First-principles data

r²SCAN gives TaNbAsBi (Pc) (remark: without LO-TO splitting) a highest phonon wavenumber at q = 0 (without LO–TO splitting) of 256 cm-1.
MACE-MPA-0 (machine-learned potential) predicts that Li2InAlSe2S2 (C2) (remark: without LO-TO splitting) has a highest phonon wavenumber at q = 0 (without LO–TO splitting) of 408 cm-1.
r²SCAN gives SrB₂S₄ (Cccm) (remark: without LO-TO splitting) a highest phonon wavenumber at q = 0 (without LO–TO splitting) of 794 cm-1.
r2SCAN+U gives BaCaNiF6 (P-31c) (remark: without LO-TO splitting) a highest phonon wavenumber at q = 0 (without LO–TO splitting) of 468 cm-1.
r²SCAN predicts that La2ZnRhO6 (P21/c) (remark: without LO-TO splitting) has a highest phonon wavenumber at q = 0 (without LO–TO splitting) of 642 cm-1.
GGA-PBEsol gives Li₂CsF₃ (Immm) (in the unit cell of RbLi₂F₃) (remark: without LO-TO splitting) a highest phonon wavenumber at q = 0 (without LO–TO splitting) of 452 cm-1.
r²SCAN gives AuRhF6 (R-3) (remark: without LO-TO splitting) a highest phonon wavenumber at q = 0 (without LO–TO splitting) of 525 cm-1.
GGA-PBEsol gives TlPS₃ (Immm) (remark: without LO-TO splitting) a highest phonon wavenumber at q = 0 (without LO–TO splitting) of 631 cm-1.
r2SCAN+rVV10 predicts that C₁₆H₁₂N₂O₂ (P-1) (remark: without LO-TO splitting) has a highest phonon wavenumber at q = 0 (without LO–TO splitting) of 3227 cm-1.
GGA-PBEsol gives SnRuBa₂O₆ (P4/mmm) (remark: without LO-TO splitting) a highest phonon wavenumber at q = 0 (without LO–TO splitting) of 723 cm-1.
GGA-PBEsol predicts that Cd₄RhLa₂Ge₂ (I4/mmm) (remark: without LO-TO splitting) has a highest phonon wavenumber at q = 0 (without LO–TO splitting) of 200 cm-1.
r²SCAN gives CuCd2GaS4 (Cm) (remark: without LO-TO splitting) a highest phonon wavenumber at q = 0 (without LO–TO splitting) of 341 cm-1.